First-principles data

| formula | space group | system | method | remark | result |
|---|---|---|---|---|---|
| WNi4Pt4 | I4/mmm, #139 | - | r2SCAN meta-GGA | - | real permittivity ε′ at 633 nm -9.1; imaginary part of the dielectric constant at a wavelength of 633 nm 40 |
| Ba2VN3 | Cmce, #64 | point defect Mo_V | r2SCAN with HSE06 band edges | further charges may be stable | (+/0) CTL above the VBM 2.28 eV; donor ionization energy (+/0) 0.12 eV |
| VFePt14 | P4/mmm, #123 | - | r2SCAN meta-GGA | - | m(V) 1.10 μ_B; m(Fe) 3.56 μ_B |
| C6H6N4S2 | P2_1/c, #14 | - | r2SCAN+rVV10 | - | formation energy relative to the convex hull 170 meV per atom; cohesive energy per atom 4.78 eV atom⁻¹; calculated density 1.76 g/cm^3 |